Simulation summary

Task: estimate the r2SCAN+rVV10 result for CsAuAs2 [C2/m].
Answer: calculated band gap 0.2 eV

Q: What does HSE06 give for TlHgF2 [I4/mmm]?
A: The calculated least direct gap is 3.60 eV.

Q: What does r2SCAN+rVV10 give for Cu2GaAlSe4 [I-42m, tetragonal]?
A: The density is 5.23 g/cm³, the energy above competing phases is 13 meV/atom and the cohesive energy is 3.87 eV/atom.

Q: What does PBEsol give for V3WMn8Al2Si2 [P4/mmm, tetragonal]?
A: The shear modulus is 131 GPa and the Young's modulus is 335 GPa.